Calculated properties

Compound; Space group; Method; Result
Ti3SBr7; P3m1, trigonal; r²SCAN+U+rVV10; "nearest neighbours (Ti–S) 2.42 Å; nearest neighbours (Ti–Br) 2.59 Å"
In3ZrSc6; P2_1/m, monoclinic; r2SCAN; "nearest neighbours (Sc–In) 3.00 Å; nearest neighbours (Sc–Zr) 3.07 Å; nearest neighbours (Sc–Sc) 3.12 Å"